DFT results

r²SCAN+rVV10 gives monoclinic C<sub>5</sub>H<sub>7</sub>NO (#14) a N 2p electron count per atom (filled states) of 4.0 and an occupied N 2p band centre relative to the VBM of -5.65 eV.
r²SCAN+rVV10 gives C10H10Cd2N4O10 (P21/c) a Cd 4d electron count per atom (filled states) of 10, an occupied Cd 4d band centre relative to the VBM of -6.40 eV, a C 2p electron count per atom (filled states) of 2.3, an occupied C 2p band centre relative to the VBM of -5.48 eV, an O 2p electron count per atom (filled states) of 4.8 and an occupied O 2p band centre relative to the VBM of -3.63 eV.